Simulation summary

Ga2SbAs (Pmn2_1, No. 31), start: HSE06
functional: G0W0@HSE06 (with r²SCAN's spin-orbit coupling added)
lowest direct HSE06+G0W0 bandgap with SOC: 0.82 eV
smallest vertical gap relative to the band gap E_g, both from HSE06-based G₀W₀ with spin-orbit effects included: 0.00 eV